Computed values

hexagonal V₅Ge₃ in P6₃/mcm was studied in CHGNet 0.3.0 (machine-learned potential), where its unit cell volume equals 225.1 Å³, its number of atoms in the cell equals 16 and its volume per atom equals 14.07 Å³. Within r2SCAN+rVV10, triclinic C₁₁H₁₆N₆O₆ in P1̄ is found to have a unit-cell volume of 691.9 Å³, a number of atoms in the cell of 78 and a volume per atom of 8.870 Å³.